DFT results

Within hybrid DFT (HSE06), Ba3SrHf2SeS7 [No. 1] (remark: doubtful: it includes the strain energy of another functional's geometry) is found to have an enthalpy of mixing ΔH_mix from the C2 end members Ba3SrHf2S8 and Ba3SrHf2Se8 of 7.676 meV/atom.